Calculated properties

We ran DFT-r2SCAN on NbVN2 [Pmm2] and found that its heat of formation is -1.3 eV/atom.
We ran vdW-DF-cx on sulvanite-type Cu3NbSe4 and found that its heat of formation is -0.5 eV/atom.